Calculated properties

[DFT-r2SCAN] lanthanum niobium nitride LaNbN2 (Pnma): ⟨q_Bader⟩(La) = 1.62 e, ⟨q_Bader⟩(Nb) = 1.82 e, ⟨q_Bader⟩(N) = -1.72 e
[DFT-r2SCAN] platinum indium boride Pt6In5B2 (P-62m): ⟨q_Bader⟩(Pt) = -0.80 e, ⟨q_Bader⟩(In) = 0.81 e, ⟨q_Bader⟩(B) = 0.36 e
[DFT-r2SCAN] La-Ag-Al compound LaAg5Al2 (Immm): ⟨q_Bader⟩(La) = 1.53 e, ⟨q_Bader⟩(Ag) = -0.71 e, ⟨q_Bader⟩(Al) = 1.01 e
[DFT-r2SCAN] aluminum chromium sulfide AlCr4S8 (F-43m): ⟨q_Bader⟩(Al) = 2.34 e, ⟨q_Bader⟩(Cr) = 1.41 e, ⟨q_Bader⟩(S) = -1.00 e
[r2SCAN+rVV10] Cs2NbTeS2 (C2/m): ⟨q_Bader⟩(Cs) = 0.81 e, ⟨q_Bader⟩(Nb) = 1.57 e, ⟨q_Bader⟩(Te) = -0.99 e, ⟨q_Bader⟩(S) = -1.10 e
[DFT-r2SCAN] Ba-Rh-Pd-Pt compound Ba6RhPd2Pt (R3): ⟨q_Bader⟩(Ba) = 1.07 e, ⟨q_Bader⟩(Rh) = -1.74 e, ⟨q_Bader⟩(Pd) = -1.50 e, ⟨q_Bader⟩(Pt) = -1.67 e
[DFT-r2SCAN] Sc4SbS2 (Cmcm): ⟨q_Bader⟩(Sc) = 1.37 e, ⟨q_Bader⟩(Sb) = -1.94 e, ⟨q_Bader⟩(S) = -1.78 e
[DFT-r2SCAN] CaIr3Sn7 (R-3c): ⟨q_Bader⟩(Ca) = 1.45 e, ⟨q_Bader⟩(Ir) = -1.33 e, ⟨q_Bader⟩(Sn) = 0.36 e
[DFT-r2SCAN] TaFe5 (F-43m): ⟨q_Bader⟩(Ta) = 1.05 e, ⟨q_Bader⟩(Fe) = -0.21 e
[DFT-r2SCAN] Ni-Cu-Al compound Ni3CuAl4 (P4/mmm): ⟨q_Bader⟩(Ni) = -1.94 e, ⟨q_Bader⟩(Cu) = -1.39 e, ⟨q_Bader⟩(Al) = 1.80 e
[DFT-r2SCAN] Co-Ir-Al compound CoIr2Al3 (P4/mmm): ⟨q_Bader⟩(Co) = -1.75 e, ⟨q_Bader⟩(Ir) = -2.38 e, ⟨q_Bader⟩(Al) = 2.17 e
[r2SCAN+rVV10] strontium indium phosphide Sr3InP3 (Cmce): ⟨q_Bader⟩(Sr) = 1.44 e, ⟨q_Bader⟩(In) = 0.69 e, ⟨q_Bader⟩(P) = -1.67 e
[DFT-r2SCAN] Li-Sr-Mg-Sn compound LiSrMgSn2 (I-4m2): ⟨q_Bader⟩(Li) = 0.85 e, ⟨q_Bader⟩(Sr) = 1.40 e, ⟨q_Bader⟩(Mg) = 1.43 e, ⟨q_Bader⟩(Sn) = -1.84 e
[DFT-r2SCAN] Ca-Y-Cu-Zn compound CaYCuZn (F-43m): ⟨q_Bader⟩(Ca) = 1.29 e, ⟨q_Bader⟩(Y) = 1.46 e, ⟨q_Bader⟩(Cu) = -1.41 e, ⟨q_Bader⟩(Zn) = -1.34 e
[DFT-r2SCAN] lanthanum gallium garnet (Ia-3d): ⟨q_Bader⟩(La) = 2.18 e, ⟨q_Bader⟩(Ga) = 1.94 e, ⟨q_Bader⟩(O) = -1.35 e
[DFT-r2SCAN] Nb-Zn-In compound Nb2ZnIn (I4/mmm): ⟨q_Bader⟩(Nb) = 0.47 e, ⟨q_Bader⟩(Zn) = -0.45 e, ⟨q_Bader⟩(In) = -0.49 e